Computed values

AlCu5La12Si3S28 [P3]; rev-vdW-DF2; net moment per formula unit: 0.00 μB
ZnMg2Gd6 [I4/mmm]; DFT (PBE); net moment per formula unit: 45.47 μB